Computed values

optB86b-vdW gives Cl [Cmce] a volume of the unit cell (8 atoms) of 201.8 Å³.
revPBE gives Co3PdFe2 [P3m1, #156] a volume of the unit cell of 74.42 Å³, a number of formula units Z of 1 and a volume per atom of 12.40 Å³.
DFT (PBEsol) predicts that Pb6S2Se3Te [P2/m, #10] has a volume of the unit cell (Z = 1) of 339.0 Å³.
DFT-LDA predicts that B1 indium nitride has a volume of the unit cell (Z = 4) of 99.40 Å³.